Calculated properties

rutile PbO2 / SG4 / cell volume V 85.32 Å³ / number of atoms in the cell 6
tetragonal NbSe4 (P4/mcc, no. 124) / r2SCAN+rVV10 / cell volume V 223.8 Å³ / number of formula units Z 2
cubic Ru3Pt (Pm-3m, no. 221) / GGA-PBEsol / cell volume V (4 atoms) 54.80 Å³
trigonal ZnNbF6 (P312, no. 149) / PET-OMAD-S (machine-learned potential) / cell volume V (8 atoms) 104.1 Å³
monoclinic Ni2Fe3F12 (P2, no. 3) / r2SCAN+U / cell volume V 198.4 Å³ / number of atoms in the cell 17
trigonal CeAg3Sb2 (P-3m1, no. 164) / rMS-RPBEl / cell volume V 137.4 Å³ / number of atoms in the cell 6 / volume per atom 22.90 Å³
monoclinic NbOCl2 (C2, no. 5) / r2SCAN+rVV10 / cell volume V 322.1 Å³ / number of formula units Z 4 / volume per atom 20.13 Å³
Sr2ZnWO6 (I4/m) / HSE / cell volume V 249.8 Å³ / number of formula units Z 2 / volume per atom 12.49 Å³